La2FeNiSi2 in P4/nmm, tetragonal | r2SCAN | net spin moment: 0.00 μB/atom